At the PBEsol level, YCu in Pm-3m shows a volume of the conventional unit cell (Z = 1) of 40.27 Å³.

According to r²SCAN, CdSnO3 in C2/m has a volume of the conventional unit cell of 267.4 Å³ and a number of atoms in the cell of 20.

At the LDA level, tetragonal Ru3V2 in I4/mmm shows a volume of the conventional unit cell of 131.5 Å³, a number of formula units Z of 2 and a volume per atom of 13.15 Å³.

At the r²SCAN+SOC level, Ti5Si in Cmmm shows a volume of the conventional unit cell of 193.3 Å³ and a number of formula units Z of 2.

At the optB86b-vdW level, alpha-La shows a volume of the conventional unit cell of 139.4 Å³, a number of atoms in the cell of 4 and a volume per atom of 34.86 Å³.

According to r²SCAN+D3(BJ), trigonal ISbSe in P3m1 has a volume of the conventional unit cell (3 atoms) of 98.42 Å³ and a volume per atom of 32.81 Å³.

According to MACE-MPA-0 (machine-learned potential), trigonal AlAuO2 in P3m1 has a volume of the conventional unit cell (4 atoms) of 54.48 Å³.

At the LDA level, orthorhombic InNO2Zn2 in Cmc21 shows a volume of the conventional unit cell (24 atoms) of 302.2 Å³.

At the PET-OMat-S (machine-learned potential) level, LaMnSi2 in Cmcm shows a volume of the conventional unit cell (16 atoms) of 297.0 Å³ and a volume per atom of 18.56 Å³.

According to r²SCAN, Sr2AuSi in Amm2 has a volume of the conventional unit cell (Z = 2) of 233.9 Å³ and a volume per atom of 29.24 Å³.

At the r²SCAN level, trigonal C2NZr3 in P-3m1 shows a volume of the conventional unit cell (6 atoms) of 76.56 Å³.

According to PET-OMat-S+D3(BJ) (machine-learned potential), CrO4V-III has a volume of the conventional unit cell (Z = 4) of 286.4 Å³.

At the r²SCAN level, Na2Au in I4/mcm shows a volume of the conventional unit cell (Z = 4) of 298.6 Å³ and a volume per atom of 24.88 Å³.

At the HSE06 level, Sc4GeO8 in C2/m shows a volume of the conventional unit cell (Z = 2) of 310.0 Å³.

According to SevenNet-0 (machine-learned potential), cubic HgLuSn in F-43m has a volume of the conventional unit cell of 320.8 Å³ and a number of formula units Z of 4.

At the r²SCAN level, monoclinic AlInN4ScY in Cm shows a volume of the conventional unit cell (16 atoms) of 193.4 Å³ and a volume per atom of 12.09 Å³.

According to LAK, ilmenite NiO3Ti has a volume of the conventional unit cell (hexagonal axes, Z = 6) of 309.9 Å³.

At the PBE level, IrPtCoAl3 in P4mm shows a volume of the conventional unit cell (Z = 1) of 80.46 Å³.

At the r²SCAN level, Er2RhPd in P4/mmm shows a volume of the conventional unit cell (4 atoms) of 79.24 Å³.

At the r²SCAN+rVV10 level, tetragonal NbSeTa in P4/nmm shows a volume of the conventional unit cell (6 atoms) of 112.9 Å³.

According to PET-OMat-S+D3(BJ) (machine-learned potential), triclinic I5Nb in P-1 has a volume of the conventional unit cell of 447.2 Å³, a number of formula units Z of 2 and a volume per atom of 37.26 Å³.

According to SevenNet-0+D3(BJ) (machine-learned potential), monoclinic As2OSe2 in P21 has a volume of the conventional unit cell of 212.1 Å³, a number of atoms in the cell of 10 and a volume per atom of 21.21 Å³.

According to MACE-MPA-0 (machine-learned potential), orthorhombic SeTi in Pnma has a volume of the conventional unit cell (8 atoms) of 141.1 Å³.

At the r²SCAN+rVV10 level, monoclinic Mn12Rb7Sb12 in C2/m shows a volume of the conventional unit cell of 1874 Å³ and a number of formula units Z of 2.